crystal  space group  case  observed  theory  bulk modulus [GPa]
ilmenite-type NaMnCl$_{3}$  -  -  -  r2SCAN+U  31
SrFeCoSi2  I-4m2  -  -  r²SCAN  66
Y$_{2}$Fe$_{2}$C$_{3}$  C2/m, #12  -  -  r²SCAN  132
Cu$_{6}$AuZn$_{5}$  Immm, #71  -  -  r²SCAN  140
Na2Li10Sn3Sb  P4/mmm  -  -  r²SCAN  29
IrRuO4  P21  2 + 2 superlattice  -  SevenNet-l3i5 (machine-learned potential)  277
Y$_{2}$Cu$_{6}$Zn  P-3m1, #164  -  -  r²SCAN  103
Ba2YCu4O8  Cmmm  -  bulk modulus = 106 GPa (Birch equation fit to low-pressure data, with B'=39, neutron diffraction under pressure)  r2SCAN+D3  124
Y$_{4}$Co$_{2}$Sn$_{5}$  C2/m, #12  -  -  r²SCAN  73
ScPSe$_{2}$S$_{2}$  P-1, #2  -  -  r2SCAN+rVV10  25
Tl$_{3}$ClBr$_{2}$  P-3m1, #164  -  -  PBEsol+SOC  22
LiSc$_{3}$O$_{4}$  Pm-3m, #221  -  -  r2SCAN+rVV10  189
SrPdTeO$_{6}$  P312, #149  -  -  r²SCAN  105
BaCr$_{6}$S$_{8}$  R-3, #148  -  -  r²SCAN  56
hcp Hf  -  -  bulk modulus = 110 GPa (hexagonal)  optB86b-vdW  114
Mg$_{3}$SeS$_{2}$  Cc, #9  -  -  r²SCAN  56
NH$_{4}$InCl$_{4}$  I4$_{1}$/a, #88  -  -  r2SCAN+rVV10  17
La$_{4}$HF$_{3}$Cl$_{8}$  Imm2, #44  -  -  SevenNet-0+D3(BJ) (machine-learned potential)  28
Sc$_{3}$Sb$_{2}$S  P-3m1, #164  -  -  r²SCAN  78
Lu$_{3}$Si$_{7}$  Cmmm, #65  -  -  GGA-PBEsol  95
Al$_{4}$SiO$_{8}$  P2$_{1}$, #4  -  Al4SiO8 (mullite, Pbam): bulk modulus = 167.5 GPa (single crystal, 298 K, derived from single-crystal elastic constants, resonant ultrasound spectroscopy)  r²SCAN  174
orthorhombic AuCa₄InN₂  Amm2  -  -  r²SCAN  54
In2GeSe  I-42d  -  -  r2SCAN+rVV10  51
Co$_{3}$PtGe$_{4}$  C2/m, #12  -  -  r²SCAN  161
BaNi3Si2  P63/mmc  -  -  r²SCAN  98
CoAlO3  R-3  -  -  r2SCAN+U  263
La$_{6}$InSn  P4/mmm, #123  -  -  r²SCAN  39
Y$_{5}$ZrSb$_{6}$  C2/m, #12  -  -  r2SCAN+rVV10  71
LaPtAuSi$_{2}$  P4/nmm, #129  -  -  r²SCAN  137
Al6P5As  C222  -  -  GGA-PBEsol  84
KRuAlH$_{6}$  P312, #149  -  -  MACE-MPA-0 (machine-learned potential)  46
Sc$_{4}$Rh$_{2}$PdAu  R-3m, #166  -  -  r²SCAN  132